First-principles data

| Formula | Space group | Case | Theory | Median mean free path of heat-carrying phonons [nm] | κ-weighted median phonon speed [km/s] | Median lifetime of heat-carrying phonons [ps] |
|---|---|---|---|---|---|---|
| Ca2GaNbO6 | P2_1/c | T/K = 600 | r2SCAN | 11 | 3.7 | 2.5 |
| CaBiO3 | R3 | at 600 K | r2SCAN | 25 | 2.4 | 8.2 |
| Sr2LaPtO6 | P2_1/c | T/K = 600 | r2SCAN | 8.6 | 2.5 | 2.9 |
| LaInO3 | P6_3cm | T/K = 300 | r2SCAN | 150 | 2.8 | 48 |
| MoAl5 | P6_322 | T/K = 600 | r2SCAN | 14 | 4.2 | 3.1 |
| Ag2BeSnSe4 | I-4 | T/K = 300 | r2SCAN+rVV10 | 7.1 | 1.3 | 5.3 |
| CrOCl | Pmmn | T/K = 300 | r2SCAN+U+rVV10 | 65 | 3.9 | 15 |
| La2Te4SeS | Amm2 | T/K = 300 | r2SCAN+rVV10 | 12 | 1.9 | 5.7 |
| Ca3Al2N4 | C2/c | T/K = 300 | r2SCAN | 42 | 4.7 | 8.0 |
| Sr6Se5S | C2/m | at 300 K | r2SCAN+rVV10 | 41 | 2.2 | 18 |
| AlSbSe4 | C2/m | at 600 K | r2SCAN+rVV10 | 18 | 2.4 | 5.8 |
| CdIn4P4Se | R3m | T/K = 300 | r2SCAN+rVV10 | 99 | 2.0 | 51 |
| InB4O7 | Pmn2_1 | T/K = 300 | r2SCAN | 7.1 | 3.1 | 2.3 |
| WMo3Se8 | P-6m2 | T/K = 300 | r2SCAN+rVV10 | 130 | 2.7 | 38 |
| Cu3AsS4 | I-42m | T/K = 300 | r2SCAN | 86 | 2.6 | 31 |
| YBO3 | P-1 | at 300 K | r2SCAN | 17 | 3.3 | 3.9 |
| AuAsS | Pca2_1 | T/K = 300 | r2SCAN+rVV10 | 100 | 2.1 | 50 |
| Nb2C | P-3m1 | T/K = 300 | r2SCAN | 210 | 2.7 | 44 |
| Y3AlO6 | R-3 | T/K = 600 | r2SCAN | 27 | 3.5 | 6.9 |
| Co2InSnO6 | R3 | T/K = 600 | r2SCAN+U | 37 | 3.3 | 9.6 |
| La2MoSiO8 | P21/c | at 300 K | r2SCAN | 10 | 2.4 | 3.8 |
| rhombohedral Al4C3 | - | T/K = 300 | r2SCAN | 54 | 5.8 | 9.2 |
| SrCaSn2O6 | Pmc2_1 | T/K = 600 | r2SCAN | 16 | 3.4 | 4.4 |
| Ca2Si9B36C | Cm | T/K = 600 | r2SCAN | 100 | 6.3 | 15 |